Calculations on CdCl2-type nickelous iodide with DFT (r2SCAN) yield a unit cell volume (hexagonal axes) of 279.8 Å³ and a number of atoms in the cell of 9.
With DFT (PBEsol), we obtain for Pd5PbSn in R3m, rhombohedral a unit cell volume (hexagonal axes, Z = 3) of 377.6 Å³.
Calculations on TiWPtAl5 in Pmm2, orthorhombic with PET-OMat-S (machine-learned potential) yield a unit cell volume of 123.2 Å³ and a number of formula units Z of 1.
Calculations on La3Y4Te8 in C2/m, monoclinic with r2SCAN+rVV10 yield a unit cell volume of 989.7 Å³, a number of atoms in the cell of 30 and a volume per atom of 32.99 Å³.